Computed values

Q: What does r2SCAN+rVV10 and r2SCAN give for C<sub>12</sub>H<sub>16</sub>AgBF<sub>4</sub>N<sub>4</sub>O<sub>2</sub> [P-4, No. 81]?
A: The phonon frequency ω of the mode with the highest Raman intensity is 2330 cm-1, the integrated intensity of the strongest Raman line as a percentage of the total is 17, the differential Raman cross section per unit volume of the strongest line is 98 ×10⁻⁹ per cm per sr, the Raman efficiency summed over all modes is 590 ×10⁻⁹ per cm per sr and the mean optical dielectric constant is 2.37.